When P63/mmc BN(0001) on Pnna SnWO4(110) is calculated with r2SCAN+rVV10 with HSE06 band edges, the valence offset (film less substrate) is -0.38 eV and the conduction offset (film less substrate) is 3.36 eV. When TaTe$_4$ (P4/ncc) is calculated with r²SCAN, the density is 7.56 g/cm³, the energy above competing phases is -26 meV/atom, the cohesive energy is 3.70 eV/atom and the states at Fermi level is 0.15 per eV per atom. When V substituting for Ti in Sc2TiInO (P4/mmm) (1 in 6) is calculated with r²SCAN, the lattice constant a is 4.491 Å, the lattice constant c is 4.138 Å, the mean distance from the doped site to its 2 nearest neighbours is 2.095 Å and the change in volume per atom is -0.178 %. When glassy Si<sub>0.87</sub>Mg<sub>0.13</sub>O<sub>0.88</sub>N<sub>0.66</sub> is calculated with r2SCAN+rVV10 (remark: a learned potential made the glass), the harmonic heat capacity (100 K) is 0.217 J/(g K), the harmonic heat capacity (150 K) is 0.374 J/(g K), the harmonic heat capacity (200 K) is 0.512 J/(g K), the harmonic heat capacity (250 K) is 0.630 J/(g K), the harmonic heat capacity (300 K) is 0.729 J/(g K) and the harmonic heat capacity (400 K) is 0.877 J/(g K). When Co4Rh5 (I4/mmm) is calculated with r²SCAN, the interband ε2 (3 eV) is 15 and the interband ε2 (5 eV) is 5.2. We ran r2SCAN with HSE06 band edges on the vanadium self-interstitial in orthorhombic InO$_4$V (under the most favorable growth conditions for the defect) and found that its formation energy with Fermi level in mid gap is 0.93 eV. We ran SevenNet-0 (machine-learned potential) on AcHLiP (P4/nmm) and found that its bulk modulus is 60 GPa. When the (21-31) surface of UPd2Al3 (P6/mmm) is calculated with r²SCAN, the surface energy is 1.7 J/m2. When BaCr$_2$NiO$_8$ (R-3) is calculated with r2SCAN+U, the effective density of valence states at 300 K is 6.5e+20 per cm³, the distance to the next valence band of its spin is 0.04 eV and the distance to the valence top of the other spin is 0.39 eV. We ran r²SCAN on Ga$_2$KO$_6$V (C2/c) and found that its quadrupole coupling size (Ga) is 13.7 MHz, its highest NQR line (Ga) is 7.60 MHz, its field gradient Vzz (V) is -2.07 ×10²¹ V/m², its field gradient's asymmetry (V) is 0.75, its quadrupole coupling size (V) is 2.60 MHz and its highest NQR line (V) is 0.523 MHz. When AsNa$_4$Sb$_3$Se$_8$ (R-3m) is calculated with r2SCAN+rVV10, the energy above hull is 40 meV/atom, the cohesive energy is 3.03 eV/atom, the density is 4.88 g/cm³ and the formation energy with spin-orbit coupling is -0.677 eV/atom. We ran r²SCAN on AgBaS$_3$Sc (P2$_1$/m) and found that its gap slope with pressure is -15.0 meV/GPa, its theoretical gap slope with log volume is 0.80 eV, its theoretical least direct gap slope with log volume is 0.40 eV and its hydrostatic bulk modulus is 52.9 GPa. When R3c BiFeO3(11-20) on Pnma SrHfO3(001) is calculated with r2SCAN+rVV10, the work of separation is 2.72 J/m², the shortest distance across is 1.90 Å and the interface dipole is 0.69 eV. When rock-salt BiHo is calculated with r2SCAN+rVV10, the highest mode slope is 4.0 cm-1/GPa, the highest mode Gruneisen parameter is 2.10, the least Gruneisen parameter of modes from 50 cm-1 is 2.1 and the bulk modulus is 62 GPa. When Mg$_2$N$_8$Si$_5$ (Cc) is calculated with r²SCAN, the electron Frohlich coupling is 1.38, the electron polaron binding is 111 meV and the electron polaron mass is 0.56 m_e. When ScTi4N4 (I4/m) is calculated with r²SCAN, the formation energy is -1.8 eV/atom.